Calculated properties

Ga3P2As (space group I-4m2) by GFN1-xTB (tight binding) → unit cell volume (12 atoms) 275.4 Å³
ordered Sn0.5Si0.5O2 (space group P2_1, monoclinic) by PET-MAD-S 1.6 (machine-learned potential) → volume of the unit cell (12 atoms) 215.8 Å³, volume per atom 17.98 Å³
Cs4Mg2SnSi (space group Amm2) by DFT-HSE06 → volume of the unit cell (16 atoms) 728.0 Å³, volume per atom 45.50 Å³
In3Tl3Au6Ba2 (space group Pm, monoclinic) by SevenNet-l3i5 (machine-learned potential) → unit-cell volume (Z = 1) 376.1 Å³
Pd4ZrHf2Ge2Si2 (space group Immm, orthorhombic) by PET-OMat-S (machine-learned potential) → unit-cell volume (Z = 2) 365.5 Å³
Au3Mn (space group P4/mmm, tetragonal) by DFT-r2SCAN → volume of the conventional unit cell (Z = 1) 68.44 Å³, volume per atom 17.11 Å³
BeCa3ON2 (space group P4/mmm, tetragonal) by DFT-r2SCAN → unit cell volume 99.54 Å³, number of atoms in the cell 7
K2NiF4-type ZrBa2S4 by r2SCAN+rVV10 → unit-cell volume (Z = 2) 387.7 Å³
ScNa2SbSe2S2 (space group P2/m, monoclinic) by vdW-DF → unit-cell volume 196.5 Å³, number of atoms in the cell 8
SnY2Te4 (space group C2/m, monoclinic) by r2SCAN+rVV10 → unit cell volume (14 atoms) 491.0 Å³
Al4NiLa2Ge2 (space group I4/mmm, tetragonal) by PET-OMat-S (machine-learned potential) → unit cell volume 368.0 Å³, number of atoms in the cell 18
CsCaBr2I (space group Pmma) by DFT-PBE → cell volume V 416.5 Å³, number of atoms in the cell 10, volume per atom 41.65 Å³
NiFe3B2 (space group Fmm2, orthorhombic) by DFT-PBEsol → unit-cell volume 207.9 Å³, number of formula units Z 4, volume per atom 8.661 Å³
Li2TlCrF8 (space group Cmmm) by r2SCAN+U → unit cell volume (24 atoms) 280.8 Å³
Sn2Pd2ScYLi2 (space group P-4m2, tetragonal) by DFT-r2SCAN → volume of the unit cell 144.4 Å³, number of atoms in the cell 8
Al2CoTi6 (space group P-62m, hexagonal) by DFT-r2SCAN → volume of the unit cell (Z = 1) 145.2 Å³